We ran r²SCAN on GeTi₆ (space group P2₁/m) and found that its volume of the conventional unit cell is 464.2 Å³ and its number of formula units Z is 4.
When BaCd(CO3)F2 (space group P63/m) is calculated with r²SCAN, the cell volume is 213.8 Å³, the number of atoms in the cell is 16 and the volume per atom is 13.36 Å³.
We ran r²SCAN+U on Mo₂O₁₃P₃ (space group C2/c) and found that its cell volume V (Z = 4) is 1130 Å³.
We ran vdW-DF2 on zinc blende cadmium(II) sulfide (space group F-43m) and found that its unit cell volume (Z = 4) is 224.0 Å³.
We ran r²SCAN on Nb3Si2 (space group P4/mbm) and found that its unit-cell volume (Z = 2) is 158.8 Å³ and its volume per atom is 15.88 Å³.
When MgGa2 (space group P63/mmc) is calculated with GGA-PBEsol, the conventional cell volume is 110.1 Å³ and the number of atoms in the cell is 6.
We ran r²SCAN on PbTe₂ (space group Pa-3) and found that its cell volume V is 464.5 Å³, its number of formula units Z is 4 and its volume per atom is 38.71 Å³.
We ran PET-MAD-S 1.6 (machine-learned potential) on alpha-beryllium sulphate and found that its cell volume V is 139.8 Å³ and its number of atoms in the cell is 12.
When GaIn₂Mg₇ (space group P3m1) is calculated with r²SCAN, the volume of the conventional unit cell (Z = 1) is 232.6 Å³.
We ran revTPSS on CCa₂F₂N₂ (space group P-3m1) and found that its unit-cell volume is 101.1 Å³ and its number of atoms in the cell is 7.
We ran r²SCAN on HLiTe (space group Ama2) and found that its cell volume (Z = 4) is 282.3 Å³ and its volume per atom is 23.53 Å³.
When AgBiOSe (space group P4/nmm) is calculated with r²SCAN, the cell volume V is 152.6 Å³ and the number of formula units Z is 2.
When Pd₅Sn (space group R32) is calculated with r²SCAN+SOC, the cell volume (hexagonal axes, Z = 3) is 281.2 Å³.
We ran HSE on ScAg2SbS4 (space group P2/m) and found that its unit cell volume (8 atoms) is 163.3 Å³.
We ran r²SCAN+rVV10 on β-vanadia and found that its unit cell volume (14 atoms) is 156.0 Å³.
We ran GGA-PBEsol on Nb4CrN5 (space group I4/mmm) (remark: not the ground state) and found that its unit cell volume (20 atoms) is 203.8 Å³.